* Sr3CaHf4O12 (P4/mmm), (001) surface: r²SCAN surface energy γ 1.21 J/m²
* tetragonal RhMg₂Sc₂ (#139), (001) surface plane: r²SCAN surface energy γ 0.80 J/m²